Calculated properties

Within DFT (r2SCAN), Y$_2$Ir$_3$Si [P6$_3$/mmc, No. 194] is found to have a unit cell volume of 207.8 Å³ and a number of formula units Z of 2.

Within DFT (r2SCAN), BeGa$_2$S$_4$ [I$\bar{4}$2m, No. 121] is found to have a unit-cell volume of 270.3 Å³, a number of atoms in the cell of 14 and a volume per atom of 19.31 Å³.

Within DFT-PBE, SnMoO$_4$ [Cmmm, No. 65] is found to have a conventional cell volume (12 atoms) of 146.7 Å³ and a volume per atom of 12.22 Å³.

Within hybrid DFT (HSE06), SrZnBiSb [I4/mmm, No. 139] is found to have a unit cell volume of 465.2 Å³ and a number of atoms in the cell of 16.

spinel FeCr2S4 [Fd-3m] was studied in HSE06+D3 (remark: D3 may have made this false), where its conventional cell volume (56 atoms) equals 990.1 Å³.

Within r2SCANh, Mg$_2$PN$_3$ [Cmc2$_1$, No. 36] is found to have a unit cell volume of 257.0 Å³ and a number of formula units Z of 4.

Within DFT (r2SCAN), Ca$_2$PdSi [P2$_1$/m, No. 11] is found to have a volume of the unit cell of 197.4 Å³ and a number of formula units Z of 2.

barium ferroniobate [P4/mmm, No. 123] was studied in DFT (LDA), where its cell volume V (10 atoms) equals 126.7 Å³.